First-principles data

hcp magnesium
functional: PBEsol
remark: doubtful
resistivity at 300 K: 3.8 μΩ cm
experiment: resistivity = 4.47 μΩ cm (hcp, 293 K)